Simulation summary

According to r²SCAN+rVV10 and r²SCAN, Be₂(BO₃)(OH)·H₂O (P1) (remark: signs depend on the cell's orientation) has a piezoelectric charge constant (d31) of 0.1 pC/N, a piezoelectric charge constant (d32) of 0.4 pC/N, a piezoelectric charge constant (d33) of 1.7 pC/N, a piezoelectric charge constant (d34) of 7.1 pC/N, a piezoelectric charge constant (d35) of 0.3 pC/N and a piezoelectric charge constant (d36) of -0.2 pC/N.

At the r²SCAN+rVV10 and r²SCAN level, InGaTe₃ (indium gallium telluride) (Cc) (remark: signs depend on the cell's orientation) shows a piezoelectric charge constant (d31) of -1.9 pC/N, a piezoelectric charge constant (d32) of -1.1 pC/N, a piezoelectric charge constant (d33) of 0.9 pC/N and a piezoelectric charge constant (d35) of 1.7 pC/N.

According to r²SCAN, Mg₂MoO₄(SeO₃) (P2₁) (remark: signs depend on the cell's orientation) has a piezoelectric charge constant (d14) of -3.0 pC/N, a piezoelectric charge constant (d16) of 2.0 pC/N, a piezoelectric charge constant (d21) of -2.3 pC/N, a piezoelectric charge constant (d22) of 10.3 pC/N, a piezoelectric charge constant (d23) of -1.2 pC/N and a piezoelectric charge constant (d25) of -8.4 pC/N.

At the r²SCAN level, gamma-PbGe₄O₉ (remark: signs depend on the cell's orientation) shows a piezoelectric charge constant (d14) of -5.3 pC/N, a piezoelectric charge constant (d16) of -27.7 pC/N, a piezoelectric charge constant (d21) of -2.0 pC/N, a piezoelectric charge constant (d22) of -5.7 pC/N, a piezoelectric charge constant (d23) of -0.2 pC/N and a piezoelectric charge constant (d25) of -6.8 pC/N.

According to r²SCAN, Li₇SbO₆ (R3) (remark: signs depend on the cell's orientation) has a piezoelectric charge constant (d11) of 3.8 pC/N, a piezoelectric charge constant (d14) of -1.3 pC/N, a piezoelectric charge constant (d15) of -4.6 pC/N, a piezoelectric charge constant (d22) of -2.5 pC/N, a piezoelectric charge constant (d31) of -1.0 pC/N and a piezoelectric charge constant (d33) of -0.4 pC/N.

At the r²SCAN level, CuAlTeSe (Cc) (remark: signs depend on the cell's orientation) shows a piezoelectric charge constant (d31) of 0.2 pC/N, a piezoelectric charge constant (d32) of -0.1 pC/N, a piezoelectric charge constant (d33) of 0.0 pC/N and a piezoelectric charge constant (d35) of 0.0 pC/N.

At the r²SCAN level, CaTi₂O₂(PO₄)₂ (Fdd2) (remark: signs depend on the cell's orientation) shows a piezoelectric charge constant (d15) of -8.6 pC/N, a piezoelectric charge constant (d24) of -0.1 pC/N, a piezoelectric charge constant (d31) of -5.4 pC/N, a piezoelectric charge constant (d32) of 2.6 pC/N and a piezoelectric charge constant (d33) of -1.7 pC/N.

At the r²SCAN level, PbB₂O₃F₂ (P31m) (remark: signs depend on the cell's orientation) shows a piezoelectric charge constant (d11) of 0.3 pC/N, a piezoelectric charge constant (d15) of 18.6 pC/N, a piezoelectric charge constant (d31) of 3.7 pC/N and a piezoelectric charge constant (d33) of 15.5 pC/N.